Calculated properties

Crystal & Symmetry & Functional & Total magnetic moment [μB per formula unit] \\
\hline
Cs2ZrAs2O6 & P-3m1 & r2SCAN & 0.00 \\
Heusler FeCo2Ge & Fm-3m & WC & 5.42 \\